First-principles data

r2SCAN+rVV10 run on orthorhombic RbTlF2 in Amm2, 1/1 SL finished: avg. distance from Rb to its 5 NNs = 2.760 Å